ZnCdAs8 (#2) | MACE-MPA-0 (machine-learned potential) | unit cell volume: 236.3 Å³ | number of formula units Z: 1
CsSc3Zr4N8 (R-3m) | r²SCAN+rVV10 | cell volume V (hexagonal axes, Z = 3): 623.5 Å³
InGa3Te2Se2 (#156) | PBE+D3(BJ) | volume of the unit cell: 226.1 Å³ | number of atoms in the cell: 8
Cu2ZnGeSe4 (#82) | r2SCAN | cell volume V (Z = 2): 348.3 Å³
In2Bi3Sb (#187) | PET-MAD-S 1.6 (machine-learned potential) | unit cell volume (6 atoms): 181.1 Å³
SrCuSCl (#129) | OFR2 | cell volume V: 163.1 Å³ | number of atoms in the cell: 8
rhombohedral Bi (#166) | PBE+rVV10L | unit cell volume (hexagonal axes): 213.5 Å³ | number of atoms in the cell: 6
Hf2B2Bi (#187) | r2SCAN | conventional cell volume: 75.90 Å³ | number of formula units Z: 1